Computed values

| Crystal | Symmetry | Functional | Mean on-site interatomic force constant (IFC) for Sr [N/m] | Mean on-site interatomic force constant (IFC) for Mg [N/m] | Mean on-site interatomic force constant (IFC) for Si [N/m] |
|---|---|---|---|---|---|
| SrMgSi$_2$ | Pnma | r²SCAN | 72 | 79 | 115 |